Computed values

Ba2O3H2 (space group C2/m, No. 12) was studied in DFT-r2SCAN, where its effective mass m_n* for electrons 2° away from the c axis equals 0.54 m_e, its electron effective mass along b equals 0.56 m_e and its electron effective mass m* along a direction tilted 2° from the reciprocal axis a* equals 1.8 m_e.
Within r2SCAN+rVV10, PdBaSb (space group P-6m2, No. 187) is found to have a hyperbolic bandwidth of 0.46 eV and an absorptive part ε_2 of the interband dielectric function averaged from 800 to 2500 nm of 9.2.
Within DFT-PBEsol, Au3BaSi (space group I4mm, No. 107) is found to have a density of states within about 0.4 eV of the Fermi energy of 0.418 states/eV per atom.
ZnFeP2O7 (space group P1) was studied in PBEsol+DMFT, where its largest local d moment surviving at long times in the paramagnet equals 3.863 μB and its largest instantaneous d-shell magnetic moment equals 3.881 μB.